compound & symmetry & theory & result \\
\hline
Rb3SbSeTe3 & R3m & PET-OMat-S (machine-learned potential) & unit cell volume (hexagonal axes, 24 atoms) 1047 Å³ \\
NbIBr3 & C2/m & r2SCAN+rVV10 & volume of the conventional unit cell (40 atoms) 1232 Å³ \\
Pd$_{3}$CeS$_{4}$ & Pm$\bar{3}$n, #223 & r2SCAN meta-GGA & unit cell volume (16 atoms) 304.5 Å³; volume per atom 19.03 Å³ \\
LiMgAs & P4/nmm & r2SCAN meta-GGA & unit cell volume (Z = 2) 119.6 Å³ \\